Calculated properties

When Tl₂MnGeBr₆ [R-3, no. 148] is calculated with r2SCAN+U+rVV10, the net magnetic moment is 0.00 μB per atom. When O-site S (S_O) (6-fold site) in Ba₃SrTa₂O₉ [P-3m1, no. 164] (1 in 27) is calculated with SOGGA (remark: doubtful: it includes the strain energy of another functional's geometry), the substitution energy is 2.62 eV. When C22H20CoN6O10 [P-1] is calculated with DFT-HSE06, the calculated least direct gap is 3.12 eV. When Mn substituting for Cr (site 2 of 4) in Ta3WCr8 [P3m1] (1 in 24) is calculated with DFT-PBEsol, the density of states within about 0.4 eV of the Fermi level is 1.142 states/eV per atom.